First-principles data

At the PET-MAD-S 1.6 (machine-learned potential) level, AgTeF6 (space group Fm-3m) (+2.4% biaxial strain in the (111) plane) shows a lowest zone-center optical phonon frequency (negative if imaginary) of 27.04 1/cm.
At the r²SCAN+rVV10 level, tetragonal Ba₂Ca₂P₂O (space group I4/mmm) (at 300 K) shows a lattice thermal conductivity along the a axis within a single 100 nm grain of 3.5 W m⁻¹ K⁻¹, a b-axis lattice thermal conductivity of a single 100 nm grain of 3.5 W m⁻¹ K⁻¹ and a κ_L along c in a single 100 nm grain of 1.5 W m⁻¹ K⁻¹.
According to DFT (r2SCAN), the hexagonal RaPo (101̄1) surface (space group P6₃/mmc) has a surface energy γ of 0.4 J/m².
According to r²SCAN+rVV10, monoclinic ordered CdSnAs₁.₅P₀.₅ (space group C2) (remark: without LO-TO splitting) has a highest-frequency Γ mode without LO–TO splitting of 325 1/cm.